Computed values

Compound, Symmetry, System, Theory, Remark, Result, measured
In4Sn4Bi, I4/mmm, -, r2SCAN meta-GGA, -, Vzz(In) 1.84 ×10²¹ V/m²; indium electric field gradient (EFG) asymmetry parameter 0.69; absolute value of the nuclear quadrupole coupling constant of indium 34.4 MHz; highest nuclear quadrupole resonance frequency of indium 5.51 MHz; Vzz(Sn) -2.31 ×10²¹ V/m²; tin electric field gradient (EFG) asymmetry parameter 0.37, -
ThCoSi2, Cmcm, -, r2SCAN meta-GGA, -, crystal density 8.39 g/cc; ΔE vs. competing phases -23 meV per atom; E_coh per atom 5.77 eV per atom; N(EF) 0.50 per eV per atom, -
RbAgMoO4, "P2_1/m, #11", -, r2SCAN meta-GGA, -, hull distance 33 meV per atom; E_coh per atom 4.71 eV per atom; crystal density 4.33 g/cc, -
Bi2Ge3Te6, R3m, holes, r2SCAN with spin–orbit coupling, "The undoped crystal's own electrons and holes change the coefficient by 10 μV/K or more up to 10²⁰ per cm³ at 300 K, up to 10²⁰ at 600 K and up to 10²⁰ at 900 K, and the second set's often at heavier doping and lower temperature too. Those values, of which some even have their sign reversed, hang on the overlap, and on giving electrons and holes the same relaxation time. r2SCAN can close a real gap. HSE06 gives these bands no gap", thermoelectric power at 900 K and a carrier density of 1e+21 cm⁻³ 45 μV K⁻¹, -
"D0a TaNi3 (010) on cubic BAs (100), lattice match 2", -, -, r2SCAN+rVV10, -, minimum interfacial distance 2.04 Å; dipole potential step across the interface -1.12 eV, -
K3Zn2F7, I4/mmm, +2.4% biaxial strain in the (100) plane, HSE06+BSE, -, ground-state direct-exciton binding energy 1.419 eV; spectral position of the lowest-energy bright exciton 6.457 eV; n_BSE(589 nm) 1.508, -
Fe2CoP6, P2/m, -, r2SCAN meta-GGA, -, volume 12.7 Å³/atom, -
ordered Ge0.75Sn0.25O2, "P2/m, #10", -, MS2, -, calculated band gap 1.64 eV, -
V2NiSi2, "Immm, #71", -, DFT (PBEsol), -, volume 12.4 Å³/atom, -
MgPdSi, "P2_1/c, #14", "(001) surface, terminated by Mg over Si and, on the other side, terminated by Pd over Pd", r2SCAN meta-GGA, -, mean surface excess energy per unit area 1.37 J/m^2; average isotropic surface stress (positive = tensile) 1.2 N/m, -
a-Tb2Zr2O7 in contact with GaN, -, -, r2SCAN with hybrid band edges, a learned potential made the glass; this method failed a lab check: barrier for electrons; 4f levels left out, ΔEc (Tb2Zr2O7 relative to GaN) 1.436 eV, -
Pm-3n W(111) on P4/nmm LaOF(101), -, -, r2SCAN+rVV10 with HSE06 band edges, this method failed a lab check: a barrier's change between two metals on one substrate, electron Schottky barrier 2.35 eV; hole Schottky barrier 4.05 eV, -
CaMgAl, "Imma, #74", -, r2SCAN meta-GGA, -, stiffness matrix element C44 33.6 GPa; stiffness matrix element C55 39.6 GPa; stiffness matrix element C66 26.3 GPa, -
lanthanum ytterbium oxide perovskite, -, "(100) surface, t_film = 9.0 Å", DFT (PBEsol), -, average DOS within approximately ±0.2 eV of the Fermi level 2.719 states/eV per atom, -
ternesite (calcium sulphosilicate), -, -, r2SCAN meta-GGA, -, hull distance 2 meV per atom; E_coh per atom 5.88 eV per atom; crystal density 2.99 g/cc, "density = 2.969 g/cm³ (ternesite, X-ray)"
TaAu2Zn, "P4/mmm, #123", -, r2SCAN meta-GGA, -, reflectivity (450 nm) 42 %; reflectivity (550 nm) 45 %; reflectivity (633 nm) 59 %; reflectivity (650 nm) 62 %, -
fresnoite-type barium titanium germanate, "P4bm, #100", conduction-band electrons, r2SCAN with spin–orbit coupling, -, thermoelectric power at 900 K and a carrier density of 1e+18 cm⁻³ -802 μV K⁻¹; thermoelectric power at 900 K and a carrier density of 1e+19 cm⁻³ -603 μV K⁻¹; thermoelectric power at 900 K and a carrier density of 1e+20 cm⁻³ -405 μV K⁻¹; thermoelectric power at 900 K and a carrier density of 1e+21 cm⁻³ -209 μV K⁻¹, -
ferroelectric orthorhombic hafnium dioxide, -, (Ti_Hf–v_Hf) defect complex, HSE06 hybrid DFT, Ti_Hf–v_Hf(-6) may not be converged; Ti_Hf–v_Hf can rearrange into a lower defect; v_Hf(-4) may not be converged; v_Hf can rearrange into a lower defect, "binding energy for n-type limit, EF = Ec (energy cost of separating the pair) -0.97 eV", -
CaNiPtGe2, "I-4m2, #119", -, r2SCAN meta-GGA, -, reflection dip wavelength λ_dip 510 nm; reflectivity at the dip 38 %, -
La2Rh5Zn2In, "P4/mbm, #127", -, r2SCAN meta-GGA, -, absorption cross section per unit volume of a small sphere in water from 400 to 700 nm 16 μm²/μm³; absorption cross section per unit volume of a small sphere in water from 700 to 1350 nm 5.6 μm²/μm³, -
CsNaNpBr6, "P-31c, #163", -, r2SCAN+U, -, per-atom electron population of the occupied Cs(5p) states 6.0; centroid of the occupied Cs 5p PDOS (E_VBM = 0) -6.54 eV; per-atom electron population of the occupied Np(6d) states 2.2; per-atom electron population of the occupied Np(5f) states 3.8; centroid of the occupied Np 5f PDOS (E_VBM = 0) -0.83 eV; per-atom electron population of the occupied Br(4p) states 5.4, -
Cu2HgGeSe3S, "Cm, #8", conduction-band electrons, HSE06 with spin–orbit coupling, -, thermoelectric power at 900 K and a carrier density of 1e+18 cm⁻³ -293 μV K⁻¹; thermoelectric power at 900 K and a carrier density of 1e+19 cm⁻³ -179 μV K⁻¹; thermoelectric power at 900 K and a carrier density of 1e+20 cm⁻³ -105 μV K⁻¹, -
nickel gallium sulfide, "I-4, #82", -, MACE-MPA-0 (machine-learned potential), -, min. optical phonon freq. at Γ (imag. as negative) 79.34 1/cm, -
CaY4, "I4/m, #87", -, r2SCAN meta-GGA, -, electron population outside the atomic regions per formula unit 0.27, -
NbV6Ru5, "Cmmm, #65", -, r2SCAN meta-GGA, -, maximum ρλ over the transport axes 10.3 ×10⁻¹⁶ Ω m²; current spin polarization 13 %, -
ZrGe–3C-SiC (001) interface, -, -, r2SCAN meta-GGA, -, interfacial energy 1.81 J/m^2, -
amorphous Si60Sr40 oxynitride with 8% N, -, -, HSE06 hybrid DFT, a learned potential made the glass, calculated gap with tail states 4.805 eV, -
InAlF4, P4/mbm, -, r2SCAN+rVV10, -, E_f -3.19 eV per atom, -
Ba2CaAg2CuF14, "C2/c, #15", -, r2SCAN+U, -, absolute value of the nuclear quadrupole coupling constant of copper 112 MHz; highest nuclear quadrupole resonance frequency of copper 57.5 MHz, -
KH4C2PO6, P21, holes, HSE06 with spin–orbit coupling, "The holes are so heavy that they may hop rather than move in bands, which the calculation assumes", thermoelectric power at 600 K and a carrier density of 1e+18 cm⁻³ 803 μV K⁻¹; thermoelectric power at 600 K and a carrier density of 1e+19 cm⁻³ 605 μV K⁻¹; thermoelectric power at 600 K and a carrier density of 1e+20 cm⁻³ 406 μV K⁻¹; thermoelectric power at 600 K and a carrier density of 1e+21 cm⁻³ 206 μV K⁻¹, -
Nb2WO6, "P4_2/mnm, #136", -, r2SCAN+U, -, bulk elastic modulus 243 GPa, -
Ba4Ag3Au, "Pmm2, #25", -, r2SCAN meta-GGA, -, Ba 5d PDOS at EF (states/eV/Ba atom) 0.99; Ag 4d PDOS at EF (states/eV/Ag atom) 0.028; Au 5d PDOS at EF (states/eV/Au atom) 0.042, -